Calculated properties

CrVP$_{4}$O$_{14}$ (P1) by r2SCAN+U → m$_{h}$* (7° from a) 2.5 m₀, hole effective mass at 3° from [01$\bar{1}$] 3.3 m₀
Fr$_{6}$PoO$_{6}$ (R$\bar{3}$) by r2SCAN+rVV10 → m$_{h}$* (ab plane) 6.9 m₀, effective mass of holes in the c direction 7.7 m₀
Sr6N2Po3 (I4/mmm) by r2SCAN+rVV10 → m$_{h}$* (ab plane) 0.88 m₀, effective mass of holes in the c direction 2.6 m₀
low-temperature 4H-strontium manganite by r2SCAN+U → b-axis hole effective mass 1.6 m₀, m$_{h}$* (∥ a) 1.8 m₀, effective mass of holes in the c direction 3.4 m₀
NaCoCO$_{7}$S (P1) by r2SCAN+U → m$_{h}$* (∥ a) 4.5 m₀
C$_{11}$H$_{18}$N$_{4}$O$_{2}$S$_{2}$ (P$\bar{1}$) by r2SCAN+rVV10 → hole effective mass at 20° from [1$\bar{1}$$\bar{1}$] 4.0 m₀, hole effective mass at 17° from [111] 4.3 m₀, hole effective mass at 14° from [01$\bar{1}$] 12 m₀
CoSr$_{2}$TlO$_{5}$ (Cmc2$_{1}$) by r2SCAN+U → b-axis hole effective mass 2.1 m₀, m$_{h}$* (∥ a) 19 m₀, effective mass of holes in the c direction 24 m₀
PaLiBr$_{4}$ (C2/m) by r2SCAN+rVV10 → b-axis hole effective mass 1.4 m₀
NpCa$_{2}$LiN$_{4}$ (I4/mmm) by r²SCAN → m$_{h}$* (ab plane) 0.26 m₀
Bi$_{2}$LiK$_{5}$ (P6$_{3}$/mmc) by r2SCAN+rVV10 → m$_{h}$* (ab plane) 2.4 m₀, effective mass of holes in the c direction 11 m₀
K2NaOCl (Amm2) by r2SCAN+rVV10 → b-axis hole effective mass 1.4 m₀, effective mass of holes in the c direction 1.4 m₀
UAg$_{2}$Cs$_{2}$S$_{4}$ (C2/m) by r2SCAN+rVV10 → b-axis hole effective mass 0.99 m₀, m$_{h}$* (2° from a) 8.2 m₀